First-principles data

SnSi3Ge4 (Cm)
functional: r²SCAN
cell volume: 368.9 Å³
number of formula units Z: 2
volume per atom: 23.06 Å³

Sr2NbMoO6 (P-1)
functional: HSE
unit cell volume (Z = 1): 129.0 Å³

Ba2V4Te3O18 (C2/c)
functional: GGA-PBEsol
volume of the unit cell: 1615 Å³
number of atoms in the cell: 108

Nd3Mg4Ge (I4/mcm, no. 140)
functional: r²SCAN
volume of the conventional unit cell (Z = 4): 880.6 Å³

rock-salt ScN (Fm-3m)
functional: WC
cell volume V (8 atoms): 89.53 Å³

YRu2SiP (I4mm, no. 107)
functional: r²SCAN
unit cell volume (10 atoms): 159.9 Å³

Mn3IrSi (P213, no. 198)
functional: r²SCAN
conventional cell volume (20 atoms): 278.0 Å³

CSi5 (P3m1, no. 156)
functional: PET-OMAD-S (machine-learned potential)
volume of the conventional unit cell (6 atoms): 99.06 Å³

Hf6CuAl2 (P-62m, no. 189)
functional: r²SCAN
unit cell volume: 177.1 Å³
number of atoms in the cell: 9
volume per atom: 19.68 Å³

Pb2CaB6O12 (R-3, no. 148)
functional: MACE-MPA-0 (machine-learned potential)
cell volume V (hexagonal axes, Z = 3): 785.1 Å³

Rb6Ba14P6SI14 (P-3)
functional: r²SCAN
unit-cell volume (41 atoms): 1797 Å³

BaSrF4 (I41/amd, no. 141)
functional: r²SCAN
unit cell volume: 430.8 Å³
number of formula units Z: 4